DFT results

CoF2 (P42/mnm) was studied in RPBE (remark: not the ground state), where its volume of the conventional unit cell (Z = 2) equals 75.74 Å³.
Within r2SCAN, Ti2GaGe3 (Amm2) is found to have a volume of the conventional unit cell (Z = 2) of 190.4 Å³.
Within LDA, hexagonal HfSi (P6$_{3}$/mmc, #194) is found to have a volume of the conventional unit cell (Z = 2) of 75.86 Å³ and a volume per atom of 18.96 Å³.
Within LDA, orthorhombic GeSi$_{2}$ (Imm2, #44) is found to have a volume of the conventional unit cell of 242.8 Å³ and a number of atoms in the cell of 12.
Within r2SCAN+rVV10, SnVS3 (Pnma) is found to have a volume of the conventional unit cell (20 atoms) of 402.8 Å³ and a volume per atom of 20.14 Å³.
Within mBEEF, monoclinic ordered Cs$_{2}$S$_{0.5}$Te$_{0.25}$Se$_{0.25}$ (C2/m, #12) is found to have a volume of the conventional unit cell of 1235 Å³ and a number of atoms in the cell of 24.
rhombohedral SnMg$_{3}$O$_{4}$ (R-3m, #166) was studied in PBEsol, where its volume of the conventional unit cell (hexagonal axes) equals 260.4 Å³ and its number of formula units Z equals 3.
Within r2SCAN, orthorhombic Cs$_{2}$Ag$_{2}$ZnHgSe$_{4}$ (C222, #21) is found to have a volume of the conventional unit cell of 567.1 Å³, a number of formula units Z of 2 and a volume per atom of 28.36 Å³.
trigonal LaScZn$_{2}$Al$_{2}$ (P-3m1, #164) was studied in r2SCAN, where its volume of the conventional unit cell equals 125.0 Å³ and its number of atoms in the cell equals 6.
tetragonal Cu$_{2}$CrSnS$_{4}$ (I-42m, #121) was studied in r2SCAN, where its volume of the conventional unit cell equals 322.2 Å³ and its number of formula units Z equals 2.
Within PBEsol, monoclinic Fe$_{6}$PtPd (Cm, #8) is found to have a volume of the conventional unit cell (48 atoms) of 594.1 Å³.
tetragonal Zr$_{4}$AgGa (I422, #97) was studied in r2SCAN, where its volume of the conventional unit cell (12 atoms) equals 249.5 Å³.